First-principles data

Crystal	Space group	Case	Theory	Remark	Surface EA [eV]
NaCaAsO4	Pnma	(010) surface, ending in half a plane of Na over O, from the bulk band edges	HSE06	-	1.6
Cs4TlSbCl12(101)	I4_1/amd	top layer Cl (out of TlCl4), then a half layer of Cl, SbCl2 (out of SbCl3) and Cl, from the bulk band edges	r2SCAN+rVV10	-	5.8
NbIrS4(013)	Pmn2_1	top layer S, then S (out of IrS2), a half layer of S, Nb (out of Nb2S), S, IrS, NbS and S, from the bulk band edges	r2SCAN+rVV10	-	5.7
CaMnF6(311)	Fm-3m	top layer F, then a half layer of Ca and 2 F, from the bulk band edges	r2SCAN+U	-	5.9
Mg6S5Se	C2/m	(010) surface, 11.1 Å film	HSE12s	-	3.0
Zr2Ni2GaBi(112)	I-42d	top layer Zr, then Zr and 2 Ni, from the bulk band edges	r²SCAN	-	2.9
K(H2SO4)(HSO4)	P2_1/c	(011) slab, top layer H, then 2 O and H, from the bulk band edges	r²SCAN	-	0.9
NdHO(111)	P4/nmm	top layer H2O2, then 4 Nd, from the bulk band edges	r²SCAN	4f levels left out	1.9
AsO2	Pnma	(001) surface, ending in 2 O (out of AsO2) over As, As (out of AsO2), 2 O, 2 O, AsO2, As, As and AsO2, from the bulk band edges	HSE06	-	2.9
Cu2SnS3	Cmc21	(110) surface, 11.4 Å film	r²SCAN	-	4.7
GaAlS3(010)	Cc	top layer GaS (out of GaAlS3), then AlS2 (out of GaAlS3) and GaAlS3, from the bulk band edges	r²SCAN	-	3.4
AgZnPO4(010)	P2_1/c	top layer ZnO2, then O, from the bulk band edges	r²SCAN	-	4.3
La2SiO5	P21/c	(010) surface, ending in O over La, from the bulk band edges	r²SCAN	-	1.1
ZnBeSe2(110)	Pna2_1	top layer Zn, then Se, from the bulk band edges	r²SCAN	-	2.9
In2BP3(100)	I-4m2	7.5 Å film	r2SCAN+D3(BJ)	-	4.6
orthorhombic CdP2(010)	-	top layer P, then Cd, from the bulk band edges	r²SCAN	-	3.6